DFT results

ordered Ba0.2Sr0.8O in C2/m was studied in full matrix elements in PBEsol, on HSE06's bands, where its electron mobility from full matrix elements equals 53 cm²/(V s). MnZr2S4 in Cm was studied in DFT-r2SCAN, where its nearest neighbours (Mn–S) equals 2.32 Å and its nearest neighbours (Zr–S) equals 2.53 Å. Within r2SCAN+rVV10 shifted to the HSE06 gap, C14H8Cl2N2O4 in P-1 is found to have a refractive index at 589 nm (at 35° from a) of 1.79, a refractive index at 589 nm (at 22° from b) of 2.15 and a refractive index at 589 nm (at 21° from c) of 2.44. AgCuSe2 in C2/m was studied in DFT-r2SCAN, where its formation energy equals -0.14 eV per atom.